First-principles data

According to r²SCAN, Cr2ReC (space group R-3m, #166) has a formation energy from the elements of 0.08 eV atom⁻¹.
At the r²SCAN level, Sc4IrPd2Ag (space group R-3m) shows a formation energy from the elements of -0.82 eV atom⁻¹.
At the GGA-PBEsol level, V2WGe2 (space group P4/mbm, #127) shows a formation energy from the elements of -0.14 eV atom⁻¹.
At the r²SCAN level, Fe4Ni3Si (space group Immm) shows a formation energy from the elements of -0.16 eV atom⁻¹.
According to r²SCAN, Sc2Se2Te (space group R3m, #160) (remark: doubtful: it includes the strain energy of another functional's geometry) has a formation energy from the elements of -1.73 eV atom⁻¹.
According to r2SCAN+rVV10, Ca2PdV2O8 (space group P-1, #2) has a formation energy from the elements of -2.67 eV atom⁻¹.
According to r2SCAN+rVV10, Li2BaIrCl8 (space group P-1, #2) has a formation energy from the elements of -1.70 eV atom⁻¹.
According to DFT-LDA, Na2SiSeO6 (space group R3, #146) (remark: doubtful: it includes the strain energy of another functional's geometry) has a formation energy from the elements of -2.01 eV atom⁻¹.
At the GGA-PBEsol level, CuSbSe (space group Pnma, #62) shows a formation energy from the elements of -0.08 eV atom⁻¹.
According to r²SCAN, ScCoPdIn (space group F-43m) has a formation energy from the elements of -0.57 eV atom⁻¹.
According to MS2, CsNaCdS2 (space group P3m1, #156) has a formation energy from the elements of -1.02 eV atom⁻¹.
At the GGA-PBEsol level, Ti2AlC (space group R3m, #160) shows a formation energy from the elements of -0.75 eV atom⁻¹.
According to r2SCAN+rVV10, Sr8Bi4OF2 (space group I4/mmm, #139) has a formation energy from the elements of -2.03 eV atom⁻¹.
At the rMS-RPBEl level, Ag3Hg2In3Te6Se2 (space group P1, #1) (remark: doubtful: it includes the strain energy of another functional's geometry) shows a formation energy from the elements of -0.27 eV atom⁻¹.
At the r²SCAN level, PbAlF7 (space group P21, #4) shows a formation energy from the elements of -2.82 eV atom⁻¹.
At the r²SCAN level, In4Sn (space group C2/m, #12) shows a formation energy from the elements of 0.04 eV atom⁻¹.